| crystal | method | energy difference ΔE with respect to the starting configuration [eV] |
|---|---|---|
| Si: silicon with 1 B and 2 Sb added, and 2 Si removed, structure 15f95d | r2SCAN meta-GGA | -0.74 |
| TiN: the TiN(001) surface with 3 O added, structure 9eec5c | PBEsol | -3.41 |